{"formula": "Ba4YRe2O12", "sg": "R-3m", "xc": "HSE06", "calculated smallest direct gap [eV]": 0.22}